B1 Ir2 Mg2 (space group Immm); DFT (r2SCAN); Ir 5d orbital occupancy per atom: 8.3; iridium 5d band centre (filled states only, Fermi level at zero): -3.33 eV; B 2p orbital occupancy per atom: 2.7; boron 2p band centre (filled states only, Fermi level at zero): -5.09 eV